DFT (r2SCAN) gives Dy2TiO5 (Pnma) (at 300 K) a κL along a in a single 100 nm grain of 3.1 W m-1 K-1, an intragrain lattice thermal conductivity along b for a grain size of 100 nm of 6.2 W m-1 K-1 and a lattice thermal conductivity along the c axis within a single 100 nm grain of 3.3 W m-1 K-1.
hybrid DFT (HSE06) gives orthorhombic Pb3MnBr8 (C222, no. 21) a largest unsigned sphere-projected magnetic moment among manganese sites of 4.57 Bohr magnetons.
DFT (r2SCAN) gives the (11-20) trigonal Mg2HgZnTe4 surface (P3m1, no. 156) (4.5 Å film) a VBM depth below vacuum of 5.9 eV.
G0W0@r²SCAN gives rhombohedral PdTiO3 (R-3, no. 148) (start: r²SCAN) a QP gap Eg from r2SCAN-based G0W0 of 1.95 eV, a minimum spin-conserving direct band gap (r2SCAN+G0W0) of 1.95 eV, a spin splitting of the conduction band edge (r2SCAN+G0W0) of 0.00 eV and a spin splitting ΔE_VBM (G₀W₀/r²SCAN) of 0.00 eV.
DFT (r2SCAN) gives orthorhombic LaYRhPt (Amm2, no. 38) a Re εr at 633 nm wavelength of 2.1 and an ε″(633 nm) of 21.
r²SCAN+rVV10 predicts that triclinic C3H14FGe2InN2O7 (P-1, no. 2) has a Vzz(In) of 5.30 ×10²¹ V/m², an EFG asymmetry parameter η at the In site of 0.69, an absolute value of eQV_zz/h at the indium nucleus of 98.9 MHz, a frequency of the uppermost In NQR line of 15.8 MHz, a Vzz(F) of 14.6 ×10²¹ V/m² and an EFG asymmetry parameter η at the F site of 0.03.
DFT (r2SCAN) gives rhombohedral Mg3Pt3In (R-3m, no. 166) a 5d-projected electron count per Pt site in the occupied bands of 9.4, a centre of gravity of the occupied Pt 5d states with respect to the Fermi energy of -3.55 eV, a 5s-projected electron count per In site in the occupied bands of 1.3, a centre of gravity of the occupied In 5s states with respect to the Fermi energy of -6.75 eV, a 5p-projected electron count per In site in the occupied bands of 2.7 and a centre of gravity of the occupied In 5p states with respect to the Fermi energy of -3.77 eV.
r²SCAN with HSE06 band edges predicts that a bismuth vacancy defect (Vac_{Bi}) in monoclinic dibismuth tetroxide (C2/c, no. 15) (site 4e at 0 0.23 0.25, in equilibrium with the phases into which the crystal would decompose) (remark: further charges may be stable) has a defect formation energy at the valence band maximum (q = +3) of 0.66 eV, a defect formation energy at the valence band maximum (q = +2) of 1.62 eV, a defect formation energy at the valence band maximum (q = +1) of 2.97 eV, a defect formation energy at the valence band maximum (q = -1) of 5.99 eV, a defect formation energy at the valence band maximum (q = -2) of 7.52 eV and a defect formation energy at the valence band maximum (q = -3) of 8.65 eV.
DFT (r2SCAN) gives tetragonal Ba3Sr4Mg (P4/mmm, no. 123) a d ln μ/d ln V of the magnetic moment μ of -0.01 and an inverse volume compressibility of 11.2 GPa.
r²SCAN+rVV10 predicts that non-crystalline Hf19.2Lu17O63.8 (remark: a learned potential made the glass) has a ρ of 9.338 g/cm³, a modulus of elasticity in tension of 135.692 GPa, an average cation coordination number of 6.273, an average bond length of 2.169 Å and an energy of formation of -3.760 eV atom⁻¹.
DFT (r2SCAN) gives Ti5Al2C3 MAX phase (at 300 K) an upper cut-off frequency enclosing 50% of the integrated spectral thermal conductivity κ(ω) of 173 cm^-1 and an upper cut-off frequency enclosing 90% of the integrated spectral thermal conductivity κ(ω) of 260 cm^-1.
r²SCAN+rVV10 gives CaAgSn2Te4 (P2/m) an Ag 4d partial density of states at the Fermi level per eV per Ag atom of 0.078, a Ca 3d partial density of states at the Fermi level per eV per Ca atom of 0.092, a Sn 5s partial density of states at the Fermi level per eV per Sn atom of 0.20, a Sn 5p partial density of states at the Fermi level per eV per Sn atom of 0.043, a Te 5s partial density of states at the Fermi level per eV per Te atom of 0.008 and a Te 5p partial density of states at the Fermi level per eV per Te atom of 0.29.
DFT (r2SCAN) predicts that orthorhombic RbLiO (Pnma, no. 62) (at 300 K) has a phonon thermal conductivity along the a axis of 1.2 W m-1 K-1, a b-axis lattice thermal conductivity of 5.6 W m-1 K-1 and a LTC along the c-axis of 0.73 W m-1 K-1.
r²SCAN+U gives orthorhombic CsMnCl3·2H2O (Pcca, no. 54) a 1s-projected electron count per H site in the occupied bands of 0.4, a mean energy of the filled hydrogen 1s states measured from the valence band edge of -7.64 eV, a 3p-projected electron count per Cl site in the occupied bands of 5.7 and a mean energy of the filled chlorine 3p states measured from the valence band edge of -1.88 eV.
DFT (r2SCAN) predicts that rhombohedral Hf2PtNiSi2 (R3m, no. 160) (on the lattice of Ti2PtNiSi2) has an average nearest-neighbor distance of 2.423 Å and a Hf-site bond distance averaged over the first neighbor shell of 2.624 Å.
r²SCAN+rVV10 with HSE06 band edges gives interstitial H in CdAs2 (I4122) an ε(+/0) − Ev of 0.92 eV and an Ec − ε(+/0) of 0.01 eV.
DFT (r2SCAN) predicts that BaRhAl9 (P63/mmc) has a 5p-projected electron count per Ba site in the occupied bands of 5.9, a centre of gravity of the occupied Ba 5p states with respect to the Fermi energy of -13.77 eV, a 4d-projected electron count per Rh site in the occupied bands of 8.5, a centre of gravity of the occupied Rh 4d states with respect to the Fermi energy of -3.75 eV, a 3p-projected electron count per Al site in the occupied bands of 2.2 and a centre of gravity of the occupied Al 3p states with respect to the Fermi energy of -3.65 eV.
PET-MAD-S 1.6 (machine-learned potential) gives trigonal Mg3Zn3S4Se2 (P3m1, no. 156) (-2% uniaxial strain along [1-100]) an energy difference ΔE with respect to the unstrained lattice of 1.950 meV atom⁻¹ and a uniaxial stress σ (positive in tension) of -1.377 GPa.
DFT (r2SCAN) predicts that trigonal Ta3Mn8In (P3m1, no. 156) has a Vzz(In) of 3.26 ×10²¹ V/m², an EFG asymmetry parameter η at the In site of 0.78, an absolute value of eQV_zz/h at the indium nucleus of 60.9 MHz and a frequency of the uppermost In NQR line of 9.63 MHz.
hybrid DFT (HSE06) predicts that ThSiO4 (P21/c) has a magnetic moment of 0.0 μ_B/atom.
DFT (r2SCAN) gives hexagonal Ta4GaSiC2 (P-6m2, no. 187) an unscreened free-carrier plasma energy ħω_p of 4.26 eV, a smallest principal Drude plasma energy ħω_p of 2.81 eV, a lowest-energy plasmon of 21.56 eV, a plasmonic FOM (−Re ε/Im ε) at 633 nm of 0.02, a solar absorptivity of the opaque material of 44 % and a visible light transmission (VLT) through a 10 nm film of 25 %.
DFT (r2SCAN) predicts that Ba3ZnSb2O9 (P-3m1) (at 600 K) has a cubic anharmonicity of the forces at classical thermal amplitudes as a percentage of the harmonic term of 22, a 100 × τ_4ph⁻¹/τ_total⁻¹ for heat-carrying modes of 14 and a percentage contribution of tunneling to thermal conductivity of 27.
r²SCAN+rVV10 gives the Na(111) [Im-3m]/Bi2TeO6(110) [Cmce] interface a shortest nearest-neighbour distance across the interface of 2.18 Å and a potential step due to the interface dipole of -1.91 eV.
r²SCAN+rVV10 predicts that Al3Sc(111) on Ta2C(01−11) (anti-CdI2 structure) has an ideal work of separation (W_sep) of 3.11 J/m2, a work of adhesion (limited to the metal's work of cohesion) of 3.00 J/m2, an equilibrium wetting angle θeq of 0 ° and a metal–substrate distance of 2.22 Å.
LDA against the same mixture relaxed again gives HgCo2S4 (Fd-3m) (compare: mixture) a LDA energy relative to the mixture of competing phases of 24 meV atom⁻¹.
DFT (r2SCAN) predicts that BaSrCa2 (P4mm) has an absolute value of eQV_zz/h at the strontium nucleus of 10.0 MHz and a frequency of the uppermost Sr NQR line of 1.67 MHz.
DFT (r2SCAN) predicts that Sc4PdPt2Ga (R-3m) has a bulk modulus B of 126 GPa.
r²SCAN+D3(BJ) gives rhombohedral Sc2Te2S (R-3m, no. 166) (remark: doubtful: the gap is so narrow that the bands may be crossed or inverted) a computed band-gap energy of 0.1 eV.
DFT (r2SCAN) gives SrLa5F17 (P1) a RI for light linearly polarised in the direction θ = 62° (from z), φ = −93° (from x) of 1.619, a RI for light linearly polarised in the direction θ = 34° (from z), φ = 125° (from x) of 1.622 and a RI for light linearly polarised in the direction θ = 72° (from z), φ = 6° (from x) of 1.628.
r²SCAN with spin–orbit coupling predicts that rhombohedral Nb2Ru3Si2 (R3m, no. 160) (remark: The undoped crystal's own electrons and holes change the coefficient by 10 μV/K or more up to 10¹⁸ per cm³ at 300 K, up to 10²⁰ at 600 K and up to 10²⁰ at 900 K, and the second set's often at heavier doping and lower temperature too. Those values, of which some even have their sign reversed, hang on the gap, and on giving electrons and holes the same relaxation time. HSE06 gives these bands a gap of 0.65 eV) has an intrinsic S at 300 K of -179 μV K⁻¹, an intrinsic S at 600 K of -107 μV K⁻¹ and an intrinsic S at 900 K of -85 μV K⁻¹.
r²SCAN+rVV10 gives Fr2LiEuI6 (Fm-3m) a density of states at the Fermi level with spin-orbit coupling of 0.62 per eV per atom.
evGW0 from r²SCAN predicts that monoclinic indium orthoniobate has a smallest direct gap from eigenvalue self-consistent GW0 of 5.43 eV.